Computed values

* Ba2Zn4In3Ge in P-4m2: r²SCAN intensity reflection coefficient at 450 nm 54 %, intensity reflection coefficient at 550 nm 54 %, intensity reflection coefficient at 633 nm 56 %, intensity reflection coefficient at 650 nm 56 %